{"compound": "K2Mn(SO4)2·2H2O", "space_group": "P-1", "method": "DFT-PBE", "volume of the unit cell [Å³]": 478.0, "number of formula units Z": 2, "volume per atom [Å³]": 12.58}
{"compound": "Cs2SnF4", "space_group": "I4/mmm", "method": "DFT-r2SCAN", "volume of the unit cell (14 atoms) [Å³]": 333.1}
{"compound": "GeF2", "space_group": "P2_12_12_1", "method": "DFT (LDA)", "volume of the unit cell (Z = 4) [Å³]": 169.4}
{"compound": "NiPt", "space_group": "I4_1/amd", "method": "DFT-r2SCAN", "volume of the unit cell (8 atoms) [Å³]": 105.1}
{"compound": "SbNiS3", "space_group": "C2/m", "method": "rVV10", "volume of the unit cell (20 atoms) [Å³]": 404.6}
{"compound": "Ca2InCuP2", "space_group": "P-6m2", "method": "PET-MAD-S 1.6 (machine-learned potential)", "volume of the unit cell [Å³]": 129.5, "number of formula units Z": 1}
{"compound": "cubic BaZrO3", "space_group": "Pm-3m", "method": "DFT-PBEsol", "volume of the unit cell [Å³]": 73.59, "number of atoms in the cell": 5}
{"compound": "TlAgW2O8", "space_group": "P-1", "method": "DFT-r2SCAN", "volume of the unit cell (12 atoms) [Å³]": 156.7}
{"compound": "Na2Co2O5", "space_group": "Ccc2", "method": "r²SCAN+rVV10", "volume of the unit cell [Å³]": 565.6, "number of formula units Z": 4, "volume per atom [Å³]": 15.71}
{"compound": "HgTaS2", "space_group": "R-3m", "method": "r²SCAN+rVV10", "volume of the unit cell (hexagonal axes, Z = 3) [Å³]": 256.9}
{"compound": "IrAlF6", "space_group": "R-3", "method": "DFT-PBEsol", "volume of the unit cell (hexagonal axes) [Å³]": 275.5, "number of formula units Z": 3}
{"compound": "half-Heusler HfNiSn", "space_group": "F-43m", "method": "r²SCANh", "volume of the unit cell [Å³]": 223.0, "number of formula units Z": 4, "volume per atom [Å³]": 18.58}
{"compound": "chalcopyrite CdGeAs2", "method": "DFT (LDA)", "volume of the unit cell (Z = 4) [Å³]": 389.3, "volume per atom [Å³]": 24.33}
{"compound": "Cs2SeCl2F4", "space_group": "I4/mmm", "method": "r²SCAN+rVV10", "volume of the unit cell (18 atoms) [Å³]": 403.6}
{"compound": "Mn3Au11", "space_group": "C2/m", "method": "DFT-r2SCAN", "volume of the unit cell [Å³]": 477.1, "number of formula units Z": 2}
{"compound": "Sc2IrCu", "space_group": "P4/mmm", "method": "DFT-r2SCAN", "volume of the unit cell [Å³]": 66.88, "number of atoms in the cell": 4, "volume per atom [Å³]": 16.72}
{"compound": "ScGe2SbSe4S", "space_group": "Cm", "method": "PET-OMat-S (machine-learned potential)", "volume of the unit cell (Z = 2) [Å³]": 455.6}
{"compound": "Zr2Ti", "space_group": "Cmcm", "method": "DFT-r2SCAN", "volume of the unit cell [Å³]": 257.8, "number of atoms in the cell": 12}
{"compound": "CuAu-type CuInSe2", "method": "r²SCAN+rVV10", "volume of the unit cell [Å³]": 96.88, "number of formula units Z": 1}
{"compound": "anti-CdI2-type Ti2O", "method": "rVV10", "volume of the unit cell (3 atoms) [Å³]": 37.33}
{"compound": "Zr2Pd2SnGe", "space_group": "Pm", "method": "DFT-r2SCAN", "volume of the unit cell [Å³]": 487.9, "number of formula units Z": 4}
{"compound": "V6PtCd", "space_group": "Pm-3", "method": "DFT (LDA)", "volume of the unit cell [Å³]": 108.1, "number of atoms in the cell": 8}
{"compound": "PbSnSSe", "space_group": "P4/mmm", "method": "DFT-PBEsol", "volume of the unit cell (Z = 1) [Å³]": 104.4}
{"compound": "ZnO", "space_group": "Pm-3n", "method": "DFT-PBEsol", "volume of the unit cell [Å³]": 173.5, "number of formula units Z": 6, "volume per atom [Å³]": 14.45}